Crystal & Symmetry & Theory & Result \\
\hline
Cr4Rh4Pt5 intermetallic & I4/m & r2SCAN & magnitude of the Cr spin magnetic moment with spin-orbit coupling 2.87 Bohr magnetons \\
calcium palladium bismuth antimonide Ca2Pd4BiSb3 & P-4m2 & r2SCAN & volume per atom 23.1 Å³ per atom \\